DFT results

1. BaInTaO₅ (space group C2/c), holes: HSE06 + spin-orbit coupling peak relaxation-time-normalized power factor at room temperature 11 ×10¹⁰ W/(m K² s), peak relaxation-time-normalized power factor at 600 K 17 ×10¹⁰ W/(m K² s), peak relaxation-time-normalized power factor at 900 K 19 ×10¹⁰ W/(m K² s)